Calculated properties

r²SCAN predicts that IrRuO$_4$ (#65) has a net moment of 0.0 μB/atom.

r²SCAN gives NiMn2N2 (C2/m) a net moment of 0.0 μB/atom.

r²SCAN+rVV10 gives CuIn3Sb2Te2 (P-4m2) a net moment of 0.0 μB/atom.

r²SCAN+rVV10 gives Zn$_2$OSe (#129) a net moment of 0.0 μB/atom.

r²SCAN+rVV10 gives Pr$_2$O$_2$S (#164) (remark: 4f moments left out) a net moment of 0.0 μB/atom.

HSE06+D3 predicts that PtMn (#123) (remark: in its own antiferromagnetic order) has a net moment of 0.0 μB/atom.

r²SCAN predicts that a CoRu$_4$Mo(11$\bar{2}$0) slab (#187) (5.4 Å film) has a net moment of 0.6 μB/atom.

r²SCAN predicts that Sr3(BO3)2 (R-3c) has a net moment of 0.0 μB/atom.

r²SCAN gives Zn$_4$Fe$_2$Lu (#139) (remark: the magnetic order is undecided) a net moment of 0.7 μB/atom.

r²SCAN gives Ca$_2$Sr$_6$Ba (#12) a net moment of 0.1 μB/atom.

r²SCAN predicts that MoVTa$_2$ (#225) has a net moment of 0.0 μB/atom.

LDA gives an Ag$_4$CoSc$_5$(1 1 0) slab (#123) (4.6 Å film) (remark: doubtful) a net moment of 0.0 μB/atom.